DFT results

Compound & Space group & Functional & Remark & Result \\
\hline
FeGa$_4$ & Im$\bar{3}$m & PBE & doubtful & volume of the unit cell (10 atoms) 175.2 Å³ \\
ScTiGa$_2$ & P4/mmm & r2SCAN & - & volume of the conventional unit cell 67.52 Å³; number of atoms in the cell 4 \\